compound & symmetry & functional & states at Fermi level with spin-orbit coupling [per eV per atom] \\
\hline
rhombohedral B2 Ca2 Pd1 Pt6 Sr1 & R$\bar{3}$m, #166 & r2SCAN meta-GGA & 0.22 \\